Calculated properties

PtS2 (R-3m); rev-vdW-DF2; cell volume (hexagonal axes, Z = 3): 199.0 Å³
rhombohedral Ba4NiTc2O12 (R-3m, rhombohedral); r2SCAN+U; unit cell volume (hexagonal axes, Z = 3): 772.9 Å³
orthorhombic ScAu2Si (Cmcm, orthorhombic); DFT (r2SCAN); cell volume (16 atoms): 280.3 Å³
tetragonal Li7TbCd2 (P4/mmm, tetragonal); DFT (r2SCAN); unit cell volume (10 atoms): 212.2 Å³; volume per atom: 21.22 Å³
rhombohedral TiVC (R3m, rhombohedral); MACE-MPA-0 (machine-learned potential); cell volume (hexagonal axes, Z = 3): 107.9 Å³
trigonal ZrHfNb2N4 (P3m1, trigonal); OFR2; conventional cell volume: 88.69 Å³; number of formula units Z: 1
cubic Zn3Al (Pm-3m, cubic); rSCAN; volume of the conventional unit cell: 59.40 Å³; number of formula units Z: 1; volume per atom: 14.85 Å³
B3 aluminum arsenide; DFT (PBEsol); unit cell volume (Z = 4): 182.7 Å³; volume per atom: 22.84 Å³
orthorhombic La4Ru2Rh (Fdd2, orthorhombic); DFT (r2SCAN); unit cell volume: 1444 Å³; number of atoms in the cell: 56; volume per atom: 25.79 Å³
orthorhombic ScTa2Ru (Immm, orthorhombic); MACE-MPA-0 (machine-learned potential); unit cell volume: 139.4 Å³; number of atoms in the cell: 8
AsOF (P21); rVV10; volume of the unit cell: 97.85 Å³; number of atoms in the cell: 6
tetragonal ZrTiNbN3 (I4mm, tetragonal); PET-OMat-S (machine-learned potential); volume of the conventional unit cell (Z = 2): 132.7 Å³
monoclinic In3GaSb3As (Pm, monoclinic); DFT (r2SCAN) (remark: doubtful: this method may have relaxed the cell to another structure than the given one); unit cell volume (8 atoms): 254.4 Å³
ScBi (Pm-3m); DFT-LDA; unit cell volume: 47.51 Å³; number of atoms in the cell: 2
tetragonal Ag5CuO2Te (P4/mmm, tetragonal); MACE-MPA-0 (machine-learned potential); volume of the conventional unit cell: 184.1 Å³; number of atoms in the cell: 9
trigonal bismuth monochloride (P-3m1, trigonal); optB86b-vdW; cell volume: 482.2 Å³; number of formula units Z: 6